First-principles data

According to DFT-HSE06, MnO8Pd3 in #166 has a total spin moment per formula unit of 0.00 μB.

At the DFT-HSE06 level, AlRhU in #189 (remark: other calculations of this phase find no net moment) shows a total magnetic moment of 2.26 μB per formula unit.